Calculated properties

Pb₃O₄ [P4₂/mbc, no. 135], electron carriers by HSE06 + SOC → Seebeck coefficient S at T = 600 K and doping concentration 1e+18 cm⁻³ -456 uV/K, Seebeck coefficient S at T = 600 K and doping concentration 1e+19 cm⁻³ -263 uV/K, Seebeck coefficient S at T = 600 K and doping concentration 1e+20 cm⁻³ -102 uV/K
LaRhGe2 [Cmcm], (001) surface, ending in LaRhGe2 over LaRhGe2 by r²SCAN → E_vac − EF 3.86 eV
V₃CrFe₂ [P4/mmm, no. 123] by r²SCAN → net spin moment 0.24 μ_B/atom
Pd₃AgAu₁₂ [P4/mmm, no. 123] by r²SCAN → density of electronic states at εF 0.35 per eV per atom
FeNi2Ga [P4/mmm], at 2.5 GPa by r²SCAN (remark: doubtful) → orbital moment m_orb of the most strongly magnetic element 0.046 μ_B
TiNiAs [P6₃/mmc, no. 194] by PET-OMat-S (machine-learned potential) → lowest q = 0 optical phonon frequency ν_opt (minus sign if imaginary) -135.2 cm^-1
KFeMo2O8 [P-3m1] by r²SCAN+U → ratio of bulk modulus to shear modulus 1.71, longitudinal sound velocity vL 4.56 km/s, transverse speed of sound 2.61 km/s, mean sound velocity vm 2.90 km/s, Debye characteristic temperature 339 K, κph,min 0.84 W/mK
SrMnPoO₆ [P312, no. 149] by r²SCAN → absolute local spin moment on Mn including SOC 2.46 μ_B